First-principles data

TiSnPtS6 (P3m1, trigonal) by PET-MAD-S 1.6+D3(BJ) (machine-learned potential) -> lowest optical phonon at the zone centre (negative if imaginary) 28.31 cm⁻¹
LaNiAl3 (I-4m2, tetragonal) by DFT (r2SCAN) -> lowest optical phonon at the zone centre (negative if imaginary) 53.57 cm⁻¹